The 155Gd Mössbauer parameters of C12H24B2F8GdNa5O21 (R32, No. 155) was studied in r2SCAN+rVV10, where its isomer shift against a source in SmPd3 (Gd) equals 0.57 mm/s, its quadrupole coupling (Gd) equals -0.51 mm/s, its field gradient Vzz (Gd) equals -1.15 ×10²¹ V/m² and its field gradient's asymmetry (Gd) equals 0.00.